## SrLaTiO4 in Fmm2
r2SCAN+U results
formation enthalpy: -3.41 eV per atom

## BaLaTi<sub>2</sub>O<sub>6</sub> (barium lanthanum titanium oxide) in Fm-3m
r2SCAN+U results
calculated density: 6.20 g/cc
D(E<sub>F</sub>): 0.197 per eV per atom

## LiF (lithium fluoride)
G₀W₀@r2SCAN results
calculated minimum direct gap minus fundamental gap from G0W0, excluding exciton binding: 0.00 eV

## Ti<sub>4</sub>NbN<sub>5</sub> (titanium niobium nitride) in I4/m
r2SCAN meta-GGA results
formation enthalpy: -1.78 eV per atom

## FePO<sub>4</sub> in Cmcm
r2SCAN+rVV10 results
formation enthalpy: -2.15 eV per atom
experimental value: FePO4 (phase not stated): formation enthalpy = -1297 kJ/mol, or -2.24 eV/atom

## tetragonal BiCoO<sub>3</sub>
r2SCAN+U+rVV10 results
magnetization M: 0.00 Bohr magnetons per atom

## Sn<sub>3</sub>SeS<sub>2</sub> in P2<sub>1</sub>
HSE06 hybrid DFT results
calculated band gap: 1.52 eV

## ordered WS<sub>1.5</sub>Se<sub>0.5</sub>, sheet, uniaxial strain ε<sub>xx</sub> = +2%, x ∥ shortest lattice vector
DFT-LDA results
calculated smallest direct gap: 1.674 eV

## BaZrCl<sub>6</sub> (barium zirconium chloride) in R-3
r2SCAN+rVV10 results
calculated density: 3.09 g/cc
energy above the lowest-energy combination of other phases: 41 meV atom⁻¹
E<sub>coh</sub> per atom: 4.47 eV per atom
experimental value: BaZrCl6 (phase not stated): density = 3.15 g/cm³ (298 K)

## Mg<sub>6</sub>SnS<sub>4</sub>Te<sub>3</sub> in Immm
DFT (PBEsol) results
a-axis lattice constant: 3.888 Å
b-axis lattice constant: 5.743 Å
lattice constant c: 27.67 Å
calculated density: 4.170 g/cc
mean distance to the closest neighbouring atom: 2.659 Å
shortest Mg nearest-neighbour distance: 2.554 Å

## cubic Rb<sub>2</sub>Te
DFT (PBEsol) results
formation enthalpy: -0.99 eV per atom

## Ag<sub>2</sub>InGe (silver indium germanide) in P4/mmm
PBE+SOC results
calculated band gap: 0.00 eV

## Sc<sub>2</sub>BiAlO<sub>6</sub> (scandium bismuth aluminum oxide) in R3
SevenNet-0 (machine-learned potential) results
formation enthalpy: -2.77 eV per atom

## GeSi3 in P3m1, -1.5% uniaxial strain along [0001]
DFT (PBEsol) results
Voigt–Reuss–Hill shear modulus: 59.04 GPa
VRH-averaged elastic modulus E: 145.8 GPa
second-order elastic constant C<sub>11</sub>: 179.8 GPa
second-order elastic constant C<sub>12</sub>: 52.62 GPa
second-order elastic constant C<sub>13</sub>: 37.52 GPa

## Al<sub>2</sub>SiO<sub>5</sub> in Pnnm
r2SCAN meta-GGA results
magnetization M: 0.00 Bohr magnetons per atom

## K<sub>2</sub>NiMnCl<sub>6</sub> (potassium nickel manganese chloride) in P2<sub>1</sub>/c
r2SCAN+U+rVV10 results
largest atomic magnetic moment: 4.43 μ_B
μ_0M_s: 0.00 T
E(lowest non-FM order) − E(FM): -76 meV per magnetic atom

## Nb<sub>2</sub>CN in Imm2, Vac<sub>N</sub><sup>0</sup> defect, 32-atom host supercell
r2SCAN meta-GGA results
average outward breathing displacement of the defect's nearest neighbours: 0.046 Å
max. displacement of host atoms: 0.050 Å

## Sn2WO5 in C2/m
HSE06 hybrid DFT results
calculated direct band gap: 3.64 eV

## Tl<sub>2</sub>Cu<sub>6</sub>Te<sub>7</sub> (thallium copper telluride) in Immm
r2SCAN meta-GGA results
calculated band gap: 0.00 eV

## CaSc2HfO6 in P21
r2SCAN meta-GGA results
formation enthalpy: -3.67 eV per atom

## PbFeF<sub>7</sub> (lead iron fluoride) in P2<sub>1</sub>, transition: Néel
PBE force theorem, Monte Carlo results
T_N (magnetic force theorem): 86 K

## KSb<sub>2</sub>(PO<sub>4</sub>)(SO<sub>4</sub>)<sub>2</sub> in P-1
r2SCAN meta-GGA results
magnetization M: 0.00 Bohr magnetons per atom

## TlBiTe<sub>2</sub> (thallium bismuth telluride) in R-3m
HSE06 hybrid DFT results
calculated band gap: 0.79 eV

## UVN<sub>3</sub> (uranium vanadium nitride) in Pnma
r2SCAN meta-GGA results
atomic volume: 11.0 Å^3/atom